Calculated properties

a-SiNOH (atomic ratio Si:N:O:H = 30:25:10:35, mass density 2.206 g cm⁻³) by r2SCAN+rVV10 (remark: a learned potential made the glass) => ε_∞ 3.34, total static dielectric constant 5.81
a-Si–Al–O–N (30.2 at.% Si, 4.5 at.% Al, 61.3 at.% O and 3.9 at.% N) by r2SCAN+rVV10 (remark: a learned potential made the glass) => ε_∞ 2.34, total static dielectric constant 4.51
amorphous Hf77Si23 oxynitride with 29% N by r2SCAN+rVV10 (remark: a learned potential made the glass) => ε_∞ 4.74, total static dielectric constant 19.1
a-B:H (60 at.% B and 40 at.% H, mass density 1.435 g cm⁻³) by r2SCAN+rVV10 (remark: a learned potential made the glass) => ε_∞ 5.07, total static dielectric constant 6.04
a-Hf–Al–O–N (30.7 at.% Hf, 3.8 at.% Al, 62.2 at.% O and 3.3 at.% N) by r2SCAN+rVV10 (remark: a learned potential made the glass) => ε_∞ 4.40, total static dielectric constant 18.4